Calculated properties

compound	symmetry	method	remark	net magnetic moment [μB per formula unit]
Fe4CrO8	R3m	r2SCAN+U	-	8.00
D022 VPt3	I4/mmm	HSE06	other calculations of this phase find no net moment	1.22
CaCu5-type lanthanum pentanickel	-	LDA	-	0.29
Ca3Cd(TeO3)4	P-1	r²SCAN	-	0.00